First-principles data

| Crystal | Symmetry | Case | Functional | Remark | Result |
|---|---|---|---|---|---|
| CoPtNi2Al2 | No. 99 | - | PBEsol | - | cell volume per atom 12 Å3/atom |
| amorphous Al0.56Sr0.27Si0.17O1.45 | - | - | r2SCAN | a learned potential made the glass | static relative permittivity 8.865 |
| TaPd6Au5 | No. 65 | - | r2SCAN | - | plasma energy ħω_p 4.22 eV; rms Fermi velocity ⟨v_F²⟩^(1/2) 6.29 ×10⁵ m/s; figure of merit ρ_0λ 18.7 ×10⁻¹⁶ Ω m²; min. plasma freq. 3.88 eV; maximum plasma frequency 4.81 eV; product of bulk resistivity and mean free path (ρ_0λ) along the optimal axis 15.1 ×10⁻¹⁶ Ω m² |
| La2Ir4SnAs3 | No. 115 | - | r2SCAN | - | elastic constant C11 204 GPa; elastic constant C12 118 GPa; elastic constant C13 138 GPa; elastic constant C33 217 GPa; elastic constant C44 65.9 GPa; elastic constant C66 70.9 GPa |
| CaMgPBr | R-3m | - | r2SCAN+rVV10 | - | absolute value of eQV_zz/h at the magnesium nucleus 1.63 MHz; highest nuclear quadrupole resonance frequency of magnesium 0.490 MHz; EFG tensor eigenvalue V_zz for P 0.105 ×10²¹ V/m²; quadrupole asymmetry parameter for phosphorus 0.00; EFG tensor eigenvalue V_zz for Br -1.39 ×10²¹ V/m²; quadrupole asymmetry parameter for bromine 0.00 |
| Fm-3m Au(110) on Fm-3m RbI(110), fit 4 | - | - | r2SCAN+rVV10 | this method failed a lab check: work of separation | ideal work of separation (W_sep) 0.631 J/m^2 |
| La4MgZn2 | R-3m | - | r2SCAN | - | net magnetization 0.1 Bohr magnetons per atom |
| Sc4CS | No. 74 | - | r2SCAN | - | plasma energy ħω_p 2.44 eV; rms Fermi velocity ⟨v_F²⟩^(1/2) 2.67 ×10⁵ m/s; figure of merit ρ_0λ 23.3 ×10⁻¹⁶ Ω m²; min. plasma freq. 2.11 eV; maximum plasma frequency 2.75 eV; product of bulk resistivity and mean free path (ρ_0λ) along the optimal axis 18.5 ×10⁻¹⁶ Ω m² |
| BiTe4I(11-20) surface | No. 156 | - | r2SCAN | - | surface energy γ 0.3 J/m^2 |
| AmI3 | Cmcm | - | r2SCAN+rVV10 | - | Am spin moment magnitude (with SOC) 5.98 μ_B; total spin magnetic moment with spin-orbit coupling 5.93 μB per formula unit |
| Sr | No. 166 | - | r2SCAN | - | ε_2^inter(3 eV) 2.0; ε_2^inter(5 eV) 1.4 |
| Ti2RhZn | No. 123 | - | r2SCAN | - | first-neighbor distance r(Ti–Rh) 2.67 Å; first-neighbor distance r(Ti–Zn) 2.71 Å |
| ZrCu5 | No. 216 | - | r2SCAN | - | bulk elastic modulus 156 GPa |
| MgGaAlSnN4 | No. 82 | - | HSE06 | - | calculated E_gap 2.9 eV |
| BaMgCu2P2 | No. 164 | (11-20) in-plane biaxial strain of -0.5% | r2SCAN | - | density of states within about 0.2 eV of the Fermi energy 0.078 states/eV per atom; elastic strain energy 0.462 meV atom⁻¹; ⟨σ_∥⟩ (tension positive) -0.811 GPa |
| MgSnO | P3m1 | - | r2SCAN+rVV10 | - | crystal density 5.64 g cm⁻³; decomposition energy ΔE_d (compound minus competing phases) 457 meV atom⁻¹; atomization energy per atom 4.27 eV atom⁻¹; electronic density of states at the Fermi level N(E_F) 0.21 per eV per atom |
| CaTiSb3 | Pbcm | - | r2SCAN+rVV10 | - | electronic density of states at the Fermi level N(E_F) 0.60 per eV per atom |
| CoN | F-43m | +1% biaxial strain in the (110) plane | HSE06 | - | calculated E_gap 0.0 eV |
| ScMgAuGa | No. 216 | - | r2SCAN | - | ε_2^inter(0.5 eV) 23; ε_2^inter(0.75 eV) 36; ε_2^inter(1 eV) 36; ε_2^inter(1.25 eV) 24; ε_2^inter(1.5 eV) 16; ε_2^inter(2 eV) 13 |
| HfNiPtCu | I-4m2 | - | r2SCAN | - | first-neighbor distance r(Hf–Ni) 2.72 Å; first-neighbor distance r(Hf–Pt) 2.72 Å; first-neighbor distance r(Ni–Cu) 2.72 Å |
| Ag2HgSiSTe3 | No. 8 | - | PET-MAD-S 1.6 (machine-learned potential) | - | bulk elastic modulus 28 GPa |
| BaZrxNb1−xO3 (x = 0.5) | No. 221 | substitutionally disordered alloy | r2SCAN | - | energy of mixing 15.5 meV atom⁻¹; regular-solution interaction parameter 0.310 eV per shared site; spin magnetisation per atom 0.04 Bohr magnetons per atom; crystal density 6.43 g cm⁻³; relative excess volume V^E/V_Vegard 0.1 % |
| PdGeS(010) surface | No. 29 | - | r2SCAN | - | surface energy γ 0.6 J/m^2 |
| YAgO2 | No. 166 | - | r2SCAN | - | net magnetization 0.0 Bohr magnetons per atom |
| Au4GaSb | No. 2 | - | r2SCAN | - | elastic constant C24 -24.0 GPa; elastic constant C25 5.3 GPa; elastic constant C26 11.8 GPa; elastic constant C34 -20.3 GPa; elastic constant C35 20.4 GPa; elastic constant C36 8.4 GPa |
| NbO(AsO4) | No. 85 | oxygen vacancy, 2c site at fractional coordinates (0.25, 0.25, 0.73), growth optimized for forming this defect | r2SCAN with HSE06 band edges | further charges may be stable | defect formation energy at the valence band maximum (q = +2) -4.36 eV; defect formation energy at the valence band maximum (q = +1) -0.46 eV |
| C5H9O4PS | No. 33 | - | r2SCAN+rVV10 | - | number of electrons in occupied 2p states per O atom 4.7; centre of gravity of the occupied O 2p states with respect to the top of the valence band -3.97 eV; number of electrons in occupied 3p states per S atom 4.6; centre of gravity of the occupied S 3p states with respect to the top of the valence band -0.90 eV |
| HfV2Al3In | No. 42 | - | LAK | - | density of states within about 0.4 eV of the Fermi energy 0.514 states/eV per atom |
| K2AgF4 | Cmce | - | r2SCAN | - | net magnetization 0.1 Bohr magnetons per atom |
| Hf2WAl3 | No. 166 | substitutional silicon impurity at the aluminum site, 1-in-12 replacement | HISS+SOC | - | density of states within about 0.4 eV of the Fermi energy 0.387 states/eV per atom |
| TaNb2Au6Ga3 | Cmmm | - | r2SCAN+SOC | - | cell volume per atom 17 Å3/atom |
| BaBPO5 | No. 154 | at T = 300 K | r2SCAN | - | median phonon group velocity (heat-carrying modes, minimum-κ direction) 2.1 km s⁻¹; median heat-carrier lifetime in the least thermally conductive direction 9.3 ps |